Q: What does rVV10 give for a sheet of MnCr2O8 (P-3) (1 layer)?
A: The E$_{vac}$ − E$_{VBM}$ is 8.53 eV.